Calculated properties

Calculations on Sr2CAs2ClBr (Cm) with DFT (r2SCAN) yield a calculated E<sub>g</sub> of 1.5 eV.
Calculations on Co_Ni at the NiSi(001)/Si(001) interface (0.56×10¹⁴ per cm²) with DFT (r2SCAN) (remark: an idealized interface; this method failed its lab check) yield an electron Schottky barrier height shift, doped minus undoped of -0.02 eV.
Calculations on Y<sub>3</sub>MgPd<sub>4</sub> (P4/mmm) with DFT (r2SCAN) yield a Fermi-level DOS projected onto Y 4d orbitals (per eV per Y atom) of 0.66 and a Fermi-level DOS projected onto Pd 4d orbitals (per eV per Pd atom) of 0.15.
Calculations on SrMnRhP<sub>2</sub> (I-4m2) with DFT (r2SCAN) yield an unscreened plasma frequency of 2.33 eV, an rms electron group velocity at E<sub>F</sub> of 3.16 ×10⁵ m/s, a product of resistivity and mean free path of 29.5 ×10⁻¹⁶ Ω m², a lowest free-carrier plasma energy of 1.66 eV, a maximum plasma frequency of 2.60 eV and a ρλ product along the best axis of 23.8 ×10⁻¹⁶ Ω m².
Calculations on Sc<sub>2</sub>AlMoO<sub>6</sub> (R3) with r2SCAN+U yield a shear modulus of 90.4 GPa, an elastic modulus (E) of 236 GPa, a transverse contraction ratio of 0.31, a mass per unit volume of 4.72 g/cm^3, an inverse volume compressibility of 202 GPa and an A^U of 0.32.
With DFT (r2SCAN), we obtain for TiRh<sub>2</sub>Pt<sub>5</sub> (Pbam) an EFG V<sub>zz</sub> (Ti) of -1.27 ×10²¹ V/m², an electric field gradient asymmetry η at the titanium nucleus of 0.94, a magnitude of e²qQ/h at the Ti site of 7.56 MHz, a highest Ti NQR frequency of 1.47 MHz, an EFG V<sub>zz</sub> (Rh) of 2.00 ×10²¹ V/m² and an electric field gradient asymmetry η at the rhodium nucleus of 0.71.
With rev-vdW-DF2, we obtain for Hf<sub>2</sub>ZnGa (P4/mmm) a mean density of states in a window of roughly ±0.2 eV centred on E<sub>F</sub> of 0.734 states/eV per atom and a mean magnitude of the group velocity on the Fermi surface of 3.642 10⁵ m/s.
Calculations on Nb<sub>4</sub>Ni<sub>3</sub> (P6/mmm) (on the lattice of Nb4Au3) with hybrid DFT (HSE06) yield a bulk modulus of 74 GPa.
With r2SCAN+SOC, we obtain for YbHgSn (P6<sub>3</sub>mc) (+1% biaxial strain in the (0001) plane) (remark: doubtful) a mean density of states in a window of roughly ±0.2 eV centred on E<sub>F</sub> of 3.253 states/eV per atom.
Calculations on MgInVS<sub>4</sub> (Imma) with r2SCAN shifted to the HSE06 gap yield a n (E ∥ a, λ = 589 nm) of 3.30, a RI at 589 nm (along b) of 2.64 and a refractive index at 589 nm for light polarized along c of 2.65.
Calculations on Fe7Ga3 (C2/m) with r2SCAN+SOC yield a magnetocrystalline anisotropy coefficient of 0.94 MJ/m³, a magnetocrystalline energy of 0.10 meV per magnetic atom, an anisotropy field of 1.4 T, a κ (magnetic hardness) of 0.65, a BH_max limit of 560 kJ/m³ and a spin contribution to the magnetization of 1.68 T.
Calculations on Ba<sub>6</sub>IrP<sub>2</sub>Br<sub>3</sub> (C2/m) with r2SCAN+rVV10 yield an energy above the convex hull of 1 meV per atom, an E<sub>coh</sub> of 4.32 eV/atom, a mass per unit volume of 5.11 g/cm^3 and a formation energy per atom including spin-orbit coupling of -1.594 eV/atom.